Calculated properties

crystal & symmetry & functional & result \\
\hline
hexagonal HfNSc & No. 187 & PET-OMat-S (machine-learned potential) & volume of the conventional unit cell (6 atoms) 93.82 Å³ \\
trigonal CCrTi & No. 156 & MACE-MPA-0 (machine-learned potential) & volume of the conventional unit cell 33.60 Å³; number of formula units Z 1 \\
Y₂AsBr₃ & P4/mmm & PBEsol & volume of the conventional unit cell (6 atoms) 177.7 Å³; volume per atom 29.61 Å³ \\
trigonal Ag$_2$Ca$_3$P$_4$Zn$_2$ & No. 164 & r2SCAN+rVV10 & volume of the conventional unit cell (Z = 1) 219.9 Å³ \\
rhombohedral Cu$_6$Si & No. 166 & r2SCAN & volume of the conventional unit cell (hexagonal axes, 21 atoms) 243.2 Å³ \\
trigonal Au$_4$Bi$_2$Pd$_3$Te$_6$ & No. 164 & r2SCAN & volume of the conventional unit cell (15 atoms) 370.9 Å³ \\
Zn2STe & R3m & PBEsol & volume of the conventional unit cell (hexagonal axes) 562.2 Å³; number of atoms in the cell 24 \\
gallium arsenide & - & WC & volume of the conventional unit cell (Z = 4) 185.0 Å³; volume per atom 23.13 Å³ \\
monoclinic Mo$_2$NbS$_8$W & No. 6 & PBE+D3(BJ) & volume of the conventional unit cell (12 atoms) 209.1 Å³; volume per atom 17.42 Å³ \\
orthorhombic TiV & No. 59 & PET-MAD-S 1.6 (machine-learned potential) & volume of the conventional unit cell 60.44 Å³; number of formula units Z 2; volume per atom 15.11 Å³ \\
rhombohedral AlNTi$_2$ & No. 166 & LDA & volume of the conventional unit cell (hexagonal axes, 12 atoms) 152.7 Å³ \\
SrMg2Sb2 & P-3m1 & r2SCAN & volume of the conventional unit cell (Z = 1) 151.9 Å³; volume per atom 30.39 Å³ \\